## Al$_{3}$N$_{2}$P in Amm2, No. 38
PBE+D4 results
remark: doubtful: it relaxed to a cell whose proportions differ from the given one's by over 8%
unit-cell volume (Z = 4): 405.8 Å³

## ordered In$_{0.5}$Al$_{0.5}$N in R3m, No. 160
PBEsol results
conventional cell volume (hexagonal axes): 154.2 Å³
number of atoms in the cell: 12
volume per atom: 12.85 Å³

## VCrIr3Ni3 in P-6m2
MACE-MPA-0 (machine-learned potential) results
conventional cell volume: 101.6 Å³
number of atoms in the cell: 8
volume per atom: 12.71 Å³

## TiTa$_{3}$ in Amm2, No. 38
r2SCAN results
unit cell volume (Z = 4): 285.3 Å³

## Li$_{3}$VSe$_{4}$ in I$\bar{4}$2m, No. 121
r2SCAN+rVV10 results
unit cell volume: 375.2 Å³
number of formula units Z: 2

## CaTi$_{2}$O$_{4}$ in Cmcm, No. 63
PET-MAD-S 1.6 (machine-learned potential) results
unit cell volume: 299.7 Å³
number of atoms in the cell: 28
volume per atom: 10.71 Å³

## KBa7Hf4Ta4O24 in P-43m
r2SCAN results
conventional cell volume: 560.8 Å³
number of formula units Z: 1

## SiS$_{2}$ in P6$_{3}$22, No. 182
r2SCAN+D3(BJ) results
cell volume: 332.6 Å³
number of atoms in the cell: 12